With PBEsol, we obtain for KBiN₂ in No. 227 (in the KTaN₂ lattice) a reflectance at 589 nm of 25.64 %, a refractive index at 589 nm of 2.105, an extinction coefficient at 589 nm of 1.297, a refractive index at 193 nm of 1.790 and an extinction coefficient at 193 nm of 1.194.
Calculations on W₂Pt₆Cu₃Ag in No. 107 with PBEsol yield a reflectance at 589 nm of 58.63 %, a refractive index at 589 nm of 3.117, an extinction coefficient at 589 nm of 3.632, a refractive index at 193 nm of 1.465 and an extinction coefficient at 193 nm of 1.952.